Cs4Br2IClF4 (Amm2, orthorhombic) was studied in HSE06, where its unit cell volume equals 787.5 Å³ and its number of formula units Z equals 2.
MgGeO2 (Cmc21, orthorhombic) was studied in rev-vdW-DF2, where its unit cell volume equals 192.7 Å³ and its number of atoms in the cell equals 16.
Ti2Ru3AgAl2 (I-4m2) was studied in r²SCAN, where its cell volume (Z = 2) equals 229.4 Å³ and its volume per atom equals 14.33 Å³.
Within r2SCAN+rVV10, PtSnTiTe6 (Cm, monoclinic) is found to have a unit-cell volume of 526.9 Å³ and a number of formula units Z of 2.
spinel Al2ZnS4 was studied in PET-OMAD-S (machine-learned potential), where its unit cell volume equals 991.7 Å³ and its number of atoms in the cell equals 56.
TiHfGe2C4 (P3m1, trigonal) was studied in AM05, where its unit cell volume equals 106.1 Å³ and its number of formula units Z equals 1.
Sn2Si2CGe3 (Pmm2, orthorhombic) was studied in PET-OMat-S (machine-learned potential), where its conventional cell volume (8 atoms) equals 175.5 Å³.
Within MACE-MPA-0 (machine-learned potential), Gd6CoTe2 (P-62m) is found to have a unit cell volume of 243.5 Å³, a number of atoms in the cell of 9 and a volume per atom of 27.06 Å³.
AuHf2As4 (P-4m2, tetragonal) was studied in PBEsol, where its cell volume equals 131.7 Å³ and its number of formula units Z equals 1.
Within PBEsol, GaZnZr4 (I422, tetragonal) is found to have a unit cell volume of 233.6 Å³ and a number of atoms in the cell of 12.
Within LDA, SbGaSeTe2 (R3m) is found to have a unit cell volume (hexagonal axes, 15 atoms) of 401.5 Å³.
Within HSE03, Ni2SrSiGe (Fmm2, orthorhombic) is found to have a unit cell volume (20 atoms) of 345.6 Å³.
antifluorite Rb2Te (Fm-3m, cubic) was studied in PBEsol, where its volume of the conventional unit cell (Z = 4) equals 599.2 Å³ and its volume per atom equals 49.94 Å³.
Within PBEsol, MgHfO3 (P4mm) is found to have a volume of the unit cell of 67.16 Å³ and a number of atoms in the cell of 5.
ZnPb6Te7 (I4/mmm, tetragonal) was studied in r²SCAN, where its volume of the conventional unit cell (28 atoms) equals 941.3 Å³.
RuCo2NiSi8 (P4/mmm) was studied in SevenNet-l3i5 (machine-learned potential), where its volume of the conventional unit cell equals 161.6 Å³ and its number of formula units Z equals 1.